Formula & Space group & System & Functional & Remark & Result \\
\hline
NiHgF6 & R-3 & - & LDA+U & without LO-TO splitting & highest optical phonon frequency at Γ 658 cm^-1 \\
cubic Mn$_{4}$ZrHf & F$\bar{4}$3m & uniaxial strain ∥ [110]: +1% & TM & - & magnetization M 0.5 μ_B/atom \\
bikitaite (LiAlSi$_{2}$O$_{6}$·H$_{2}$O) & P1 & - & r2SCAN & - & volume 11 Å^3/atom \\
trigonal ULi$_{2}$N$_{2}$(11$\bar{2}$0) surface & P$\bar{3}$m1 & 8.6 Å thin film & r2SCAN & doubtful: it includes the strain energy of another functional's geometry & specific surface energy 1.2 J m-2 \\
orthorhombic Cu$_{2}$RaO$_{4}$ & Fmmm & temperature: 300 & Boltzmann equation in r2SCAN+U & - & average lattice thermal conductivity at room temperature from the Boltzmann transport equation with r2SCAN+U 13.26 W/m·K; lattice thermal conductivity along the least conductive direction at room temperature (r2SCAN+U) 3.74 W/m·K; κ$_{lat}$ anisotropy (most conductive over least conductive direction) at room temperature calculated with r2SCAN+U 8.2; mean phonon Γ/ω (r2SCAN+U, 300 K) 1.5 %; κ$_{C}$/(κ$_{P}$ + κ$_{C}$) at room temperature (r2SCAN+U phonon BTE) 2.69 % \\
hexagonal Sc$_{2}$Ca$_{3}$S$_{5}$ & P6$_{3}$/mmc & - & r2SCAN & - & ratio of the second-largest to the largest principal plasma energy 1; solar absorptance of a flat surface 68 %; visible light transmission (VLT) at 200 nm film thickness 11 %; plasmonic figure of merit −ε′/ε″ at 555 nm 0.00; R(555 nm) 10 %; reflectance contrast between polarisations at 555 nm 7 points \\
rhombohedral Al$_{6}$BSb$_{7}$ & R3m & - & PET-OMat-S (machine-learned potential) & - & G$_{VRH}$ 28.73 GPa; Young's modulus E in the Hill approximation 72.75 GPa; elastic constant C$_{11}$ 91.85 GPa; elastic constant C$_{12}$ 32.70 GPa; elastic constant C$_{13}$ 27.71 GPa; elastic constant C$_{33}$ 107.1 GPa \\
Ga3AlO6 & R-3 & O vacancy, site 18f at 0.01 0.7 0.12 & r2SCAN with HSE06 band edges & further charges may be stable & emission linewidth at room temperature for hole capture by the 0 charge state 0.73 eV \\
monoclinic TlK$_{2}$RbI$_{4}$ & P2/m & - & r2SCAN+rVV10 & - & calculated VBM–CBM gap 3.9 eV \\
triclinic Pt$_{10}$SiGe & P$\bar{1}$ & - & MACE-MPA-0 (machine-learned potential) & - & lowest optical phonon frequency at Γ (imaginary shown as negative) 38.60 cm^-1 \\
orthorhombic Zn$_{2}$Na$_{2}$Si$_{2}$O$_{7}$ & Ama2 & - & r2SCAN & - & electron density-of-states effective mass 0.46 m_e; effective density of states in the conduction band at room temperature 7.7e+18 cm^-3; splitting between the lowest and second-lowest conduction bands 0.74 eV; hole effective mass 4.9 m_e; density of states effective mass of holes 7.7 m_e; effective valence band density of states (300 K) 5.4e+20 cm^-3 \\
Sc(0001)/CaO(110) interface & - & - & r2SCAN+rVV10 & - & interfacial distance 2.43 Å \\
triclinic C$_{12}$H$_{15}$N$_{3}$O$_{4}$ & P1 & - & r2SCAN+rVV10 & - & VB1–VB2 splitting 0.15 eV \\
Ba2Mg5In3 & Ibam & - & r2SCAN & - & barium 5d density of states at the Fermi energy per eV per barium atom 0.84; indium 5s density of states at the Fermi energy per eV per indium atom 0.030; indium 5p density of states at the Fermi energy per eV per indium atom 0.91 \\
rhombohedral Ga$_{2}$CuLi$_{6}$(01$\bar{1}$2) surface & R$\bar{3}$m & - & r2SCAN & - & workfunction 3.0 eV \\
Sc3AgIn2 & P-3m1 & (10-10) surface, 4.3 Å film & HSE06 & - & calculated VBM–CBM gap 0.0 eV \\
TiTaNb6 & Amm2 & - & r2SCAN & - & spin polarisation at the Fermi level 7 % \\
triclinic Sn$_{2}$Hg$_{3}$Ag$_{4}$Se$_{9}$ & P1 & hole carriers & r2SCAN + SOC & The undoped crystal's own electrons and holes change the coefficient by 10 μV/K or more up to 10¹⁸ per cm³ at 600 K and up to 10¹⁹ at 900 K, and the second set's often at heavier doping and lower temperature too. Those values, of which some even have their sign reversed, hang on the gap, and on giving electrons and holes the same relaxation time. r2SCAN usually makes a gap too narrow. HSE06 gives these bands a gap of 0.95 eV & Seebeck coefficient α for a doping density of 1e+18/cm³ at room temperature 511 uV/K; Seebeck coefficient α for a doping density of 1e+19/cm³ at room temperature 318 uV/K; Seebeck coefficient α for a doping density of 1e+20/cm³ at room temperature 155 uV/K; Seebeck coefficient α for a doping density of 1e+21/cm³ at room temperature 69 uV/K \\
glassy gallium-oxygen (40 at.% Ga and 60 at.% O) & - & vacancy on the Ga site (V$_\text{Ga}$) & HSE06 & this method missed its lab check; a learned potential made the glass & standard deviation of the site distribution of vertical levels for the -2 to -3 transition, referenced to the valence band top 0.61 eV \\
Mg2GaSbN4 & Pmn21 & - & r2SCAN & - & avg. Bader charge (Mg) 1.70 e; avg. Bader charge (Ga) 1.65 e; avg. Bader charge (Sb) 2.32 e; avg. Bader charge (N) -1.84 e \\
CaCuSbTe3 & P21/m & - & r2SCAN+rVV10 & - & volume 29 Å^3/atom \\
AgCu2GaTe4 & I-42m & - & r2SCAN+rVV10 & - & minimum Cu–Te interatomic distance 2.54 Å; minimum Ga–Te interatomic distance 2.62 Å; minimum Ag–Te interatomic distance 2.72 Å \\
tetragonal PtZr$_{2}$Ge$_{2}$ & P4/mbm & - & r2SCAN & - & Re ε$_{r}$ at 633 nm wavelength 5.8; optical dielectric constant (imaginary part, 633 nm) 18 \\
tetragonal Ga$_{4}$Ta$_{2}$Zr & I4/mmm & - & r2SCAN & metallic, and in good metals electrons carry most of the heat & κ$_{e}$ (Wiedemann–Franz, 300 K) 19 W/m·K; bulk modulus divided by modulus of rigidity 1.69; longitudinal wave speed c$_{L}$ 5.15 km/s; transverse acoustic velocity 2.96 km/s; Debye velocity 3.29 km/s; T$_{D}$ 381 K; theoretical minimum κ$_{L}$ 0.93 W/m·K \\